Formula, Symmetry, System, Theory, Remark, Magnetic moment [μB per atom], experimental value
FeMnCs2O4, "I-4, #82", -, r2SCAN+U, -, 0.12, -
CdMnVO4, Imma, -, r2SCAN+U, -, 0.86, -
Sn2TeCl2, "R-3m, #166", -, r2SCAN+rVV10, -, 0.00, -
AlNi, "P4/mmm, #123", at the lattice parameters of TiAl, vdW-DF, -, 0.00, -
AlZnPd2, "Fm-3m, #225", -, r²SCAN, -, 0.00, -
RbInSe2, R-3m, -, r2SCAN+rVV10, -, 0.00, -
Fe7Sc4Ge6, "Im-3m, #229", -, r²SCAN, -, 0.49, -
NiMn2Ge2, "Pnma, #62", -, r²SCAN, -, 0.00, -
LiBaAgS2, I-4m2, -, r2SCAN+rVV10, -, 0.00, -
CuSe3Br, "Pmna, #53", -, r2SCAN+rVV10, -, 0.00, -
LaNpIr3In, P-3m1, -, r²SCAN, -, 0.00, -
TaHfCuS5, "P2_1/m, #11", -, r2SCAN+rVV10, -, 0.00, -
Rh7Ti9, "Cm, #8", -, r²SCAN, -, 0.00, -
PdNiLu2, "Pmma, #51", -, GGA-PBEsol, -, 0.00, -
Ir3ZrB2, "P6/mmm, #191", -, GGA-PBE, -, 0.00, -
rock-salt ZrS, "Fm-3m, #225", -, r2SCAN+rVV10, -, 0.00, -
W2AlLi3O9, "P3c1, #158", -, r²SCAN, -, 0.00, -
Cd2GeSe4, "I-4, #82", -, r2SCAN+rVV10, -, 0.00, -
Cd3Yb, "P6_3/mmc, #194", -, BEEF-vdW, -, 0.00, -
FeRb2F6, "I4/mmm, #139", -, GGA-PBE, -, 0.22, -
Th2Te5Se, "Pmmn, #59", -, r²SCAN, -, 0.00, -
RbAgZnS2, P21/c, -, r2SCAN+rVV10, -, 0.00, -
Pb7HgPd4, "P-43m, #215", -, r²SCAN, -, 0.00, -
AlFe4LiO8, "C2/m, #12", -, r²SCAN, -, 0.00, "Li(Fe0.8Al0.2)5O8 (alloy): saturation moment per atom = 0.0886 μB (absolute saturation, 0 K)"
β-TiAl2O5, -, -, HSE, -, 0.00, -
PbIBr, P-3m1, -, r2SCAN+rVV10, -, 0.00, -
cubic double perovskite MoDyBa2O6, -, -, r²SCAN, 4f moments left out, 0.10, -
Rb2Ge2O5, "R32, #155", -, r²SCAN, -, 0.00, -
HgAu3Cs2, "Pmma, #51", -, r2SCAN+rVV10, -, 0.00, -
AlBiBa2O6, "Fm-3m, #225", -, HSE, -, 0.00, -
VTiN2, "R-3m, #166", -, GGA-PBE, -, 0.00, -
MnPbO3, "P1, #1", -, r2SCAN+rVV10, the magnetic order is undecided, 0.25, -